Computed values

Calculations on nickel platinum fluoride (NiPtF6) (space group R-3, no. 148) with r2SCAN+U yield an effective density of valence states at 300 K of 4.1e+20 per cm³, a distance to the next valence band of its spin of 0.00 eV and a distance to the valence top of the other spin of 0.06 eV.
With r2SCAN+rVV10 with HSE06 band edges, we obtain for the Bi12GeO20(110)/Dy2O3(110) interface (remark: 4f levels left out) a valence offset (film less substrate) of 0.44 eV.
With r2SCAN+rVV10, we obtain for C11H13Cl2N3O8 (space group P2_1, no. 4) a distance to the next valence band of 0.00 eV.
With r2SCAN, we obtain for La3Mg2Zn9 (space group Immm) a volume of 20 Å³/atom.
With HSE12, we obtain for GaZn5 intermetallic (space group P-3m1, no. 164) a density of states within about 0.2 eV of the Fermi level of 0.238 states/eV per atom.
With r2SCAN, we obtain for Ca2AgGa6Sn intermetallic (space group P-4m2, no. 115) a reflectance (450 nm) of 61 %, a reflectance (550 nm) of 58 %, a reflectance (633 nm) of 57 % and a reflectance (650 nm) of 58 %.
Calculations on SrIr4Zn8 intermetallic (space group I4/mmm, no. 139) with r2SCAN yield a permittivity at 633 nm (ε1) of -4.2 and a permittivity at 633 nm (ε2) of 9.2.
With r2SCAN, we obtain for Ca3Au3Zn intermetallic (space group C2/m, no. 12) a field gradient Vzz (Zn) of 2.94 ×10²¹ V/m², a field gradient's asymmetry (Zn) of 0.32, a quadrupole coupling size (Zn) of 8.66 MHz and a highest NQR line (Zn) of 2.55 MHz.
Calculations on Sc2Cu2Sn intermetallic (space group Cmmm, no. 65) with r2SCAN yield a computed band gap with spin-orbit coupling of 0.00 eV.
With HSE06, we obtain for silver tungsten oxide (Ag10W3O14) (space group P2, no. 3) a computed least direct gap of 1.66 eV, a computed band gap with spin-orbit coupling of 1.60 eV, a density of 7.21 g/cm³ and an energy above competing phases of 53 meV/atom.
With r2SCAN+U, we obtain for MnFrAtO6 (space group P312, no. 149) a computed band gap of 1.5 eV.
Calculations on Fe5Ga3 intermetallic (space group Cmmm, no. 65) with r2SCAN yield a unscreened plasma energy of free electrons of 5.48 eV, a least unscreened plasma energy over polarisations of 5.32 eV, a lowest plasmon of 17.44 eV, a plasmonic quality −ε1/ε2 at 633 nm of 0.33, a sunlight absorbed by an opaque piece of 36 % and a daylight through a 10 nm film of 27 %.